Task: estimate the LDA result for Fe [Fm-3m].
Answer: unit cell volume 38.51 Å³ and number of atoms in the cell 4

Task: estimate the r²SCAN result for ScMnCu [P4122].
Answer: volume of the unit cell (12 atoms) 190.7 Å³ and volume per atom 15.89 Å³

Task: estimate the r²SCAN result for tetragonal MgAu<sub>5</sub>Ag<sub>2</sub> [I4/mmm, #139].
Answer: cell volume V (Z = 2) 277.1 Å³ and volume per atom 17.32 Å³

Q: What does r²SCAN give for Sc2Co3In9 [Cmcm]?
A: The conventional cell volume is 1088 Å³ and the number of atoms in the cell is 56.